Calculated properties

DFT (r2SCAN) predicts that Se_Ge substitutional impurity at the NiGe(001)∥Ge(001) interface (1.03×10¹⁴ per cm²) (remark: a nearly equal site gives another shift; the Fermi level reaches a band edge; an idealized interface; this method failed its lab check) has a shift of the electron barrier (doped less clean) of -0.13 eV.
DFT (r2SCAN) gives C49-TiSi2(021)/Si(110) interface with B substituted for Si (1.19×10¹⁴ per cm²) (remark: an idealized interface; this method failed its lab check) a shift of the electron barrier (doped less clean) of 0.28 eV.